First-principles data

Hg2Cd3SeS4 (I-4m2, tetragonal) | r2SCAN+rVV10 | nearest-neighbour bond length d(Cd–S) 2.54 angstrom | nearest-neighbour bond length d(Hg–S) 2.56 angstrom | nearest-neighbour bond length d(Hg–Se) 2.64 angstrom
MnAu2Sn6 (Immm) | DFT (r2SCAN) | nearest-neighbour bond length d(Au–Sn) 2.84 angstrom | nearest-neighbour bond length d(Mn–Sn) 2.85 angstrom
AsS5Cl (P1) | r2SCAN+rVV10 | closest S–S contact distance 2.04 angstrom | nearest-neighbour bond length d(As–Cl) 2.21 angstrom
TaRhB (Cmcm) | DFT (r2SCAN) | closest B–B contact distance 1.79 angstrom | nearest-neighbour bond length d(Rh–B) 2.28 angstrom | nearest-neighbour bond length d(Ta–B) 2.43 angstrom
Sr6N3HCl2 (P-3m1, trigonal) | DFT (r2SCAN) | nearest-neighbour bond length d(Sr–N) 2.60 angstrom | nearest-neighbour bond length d(Sr–H) 2.85 angstrom | nearest-neighbour bond length d(Sr–Cl) 3.12 angstrom
Cs2SnSe4 (C2/m, monoclinic) | r2SCAN+rVV10 | closest Se–Se contact distance 2.37 angstrom | nearest-neighbour bond length d(Sn–Se) 2.46 angstrom | nearest-neighbour bond length d(Cs–Se) 3.59 angstrom
Sr5Pd2Zn5 (C2/m) | DFT (r2SCAN) | nearest-neighbour bond length d(Pd–Zn) 2.56 angstrom | closest Zn–Zn contact distance 2.82 angstrom | nearest-neighbour bond length d(Sr–Pd) 3.17 angstrom | nearest-neighbour bond length d(Sr–Zn) 3.21 angstrom
AuTeO4 (P21/c) | DFT (r2SCAN) | nearest-neighbour bond length d(Te–O) 1.94 angstrom | nearest-neighbour bond length d(Au–O) 2.09 angstrom
FePt5 (Amm2, orthorhombic) | DFT (r2SCAN) | nearest-neighbour bond length d(Fe–Pt) 2.64 angstrom | closest Pt–Pt contact distance 2.73 angstrom
NaInCr4S8 (F-43m, cubic) | DFT (r2SCAN) | nearest-neighbour bond length d(Cr–S) 2.37 angstrom | nearest-neighbour bond length d(In–S) 2.49 angstrom | nearest-neighbour bond length d(Na–S) 2.54 angstrom
Ba2Pd12Bi7 (P-3, trigonal) | DFT (r2SCAN) | nearest-neighbour bond length d(Pd–Bi) 2.72 angstrom | nearest-neighbour bond length d(Ba–Pd) 3.37 angstrom
K2MgCoF6 (P4/mmm, tetragonal) | r2SCAN+U | nearest-neighbour bond length d(Mg–F) 1.98 angstrom | nearest-neighbour bond length d(Co–F) 2.01 angstrom | nearest-neighbour bond length d(K–F) 2.84 angstrom
Na3BiNp2Se6 (C2/m, monoclinic) | r2SCAN+rVV10 | nearest-neighbour bond length d(Bi–Se) 2.94 angstrom | nearest-neighbour bond length d(Np–Se) 2.94 angstrom | nearest-neighbour bond length d(Na–Se) 3.00 angstrom
Hf3Co2RhAl3 (P-62m, hexagonal) | DFT (r2SCAN) | nearest-neighbour bond length d(Rh–Al) 2.50 angstrom | nearest-neighbour bond length d(Co–Al) 2.61 angstrom | nearest-neighbour bond length d(Hf–Co) 2.71 angstrom
TaRu2 (Pnma, orthorhombic) | DFT (r2SCAN) | nearest-neighbour bond length d(Ta–Ru) 2.61 angstrom
Ta2PtCu (Pmm2, orthorhombic) | DFT (r2SCAN) | nearest-neighbour bond length d(Ta–Cu) 2.68 angstrom | nearest-neighbour bond length d(Pt–Cu) 2.71 angstrom | nearest-neighbour bond length d(Ta–Pt) 2.73 angstrom
Y2ZrIr2 (Immm, orthorhombic) | DFT (r2SCAN) | closest Ir–Ir contact distance 2.60 angstrom | nearest-neighbour bond length d(Zr–Ir) 2.66 angstrom | nearest-neighbour bond length d(Y–Ir) 3.06 angstrom
Bi5CuS8 (F-43m, cubic) | r2SCAN+rVV10 | nearest-neighbour bond length d(Cu–S) 2.39 angstrom | nearest-neighbour bond length d(Bi–S) 2.65 angstrom
Cs2Pm2HfTe6 (C2/m, monoclinic) | r2SCAN+rVV10 | nearest-neighbour bond length d(Hf–Te) 2.92 angstrom | nearest-neighbour bond length d(Pm–Te) 3.14 angstrom | nearest-neighbour bond length d(Cs–Te) 3.76 angstrom
Rb2PbHgO4 (C2, monoclinic) | DFT (r2SCAN) | nearest-neighbour bond length d(Pb–O) 2.02 angstrom | nearest-neighbour bond length d(Hg–O) 2.06 angstrom | nearest-neighbour bond length d(Rb–O) 2.80 angstrom
Zr5Sn3Te (P63/mcm) | DFT (r2SCAN) | nearest-neighbour bond length d(Zr–Te) 2.88 angstrom | nearest-neighbour bond length d(Zr–Sn) 2.90 angstrom | closest Zr–Zr contact distance 3.06 angstrom
orthorhombic BaPuO3 | DFT (r2SCAN) | nearest-neighbour bond length d(Pu–O) 2.22 angstrom | nearest-neighbour bond length d(Ba–O) 2.73 angstrom
Y4Pd3Pt (Pm, monoclinic) | DFT (r2SCAN) | nearest-neighbour bond length d(Y–Pd) 2.87 angstrom | closest Pd–Pd contact distance 2.88 angstrom | nearest-neighbour bond length d(Y–Pt) 2.89 angstrom
(NH4)2Cu(PO3F)2·2H2O (C2/m, monoclinic) | r2SCAN+U+rVV10 | nearest-neighbour bond length d(H–O) 0.98 angstrom | nearest-neighbour bond length d(N–H) 1.02 angstrom | nearest-neighbour bond length d(P–O) 1.51 angstrom | nearest-neighbour bond length d(P–F) 1.59 angstrom | nearest-neighbour bond length d(Cu–O) 1.98 angstrom